With DFT (r2SCAN), we obtain for YFeGe2 (#62) a calculated energy band gap of 0.00 eV. Calculations on CrF6 (R-3) (at 2 GPa) with DFT (r2SCAN) yield a calculated energy band gap of 2.06 eV.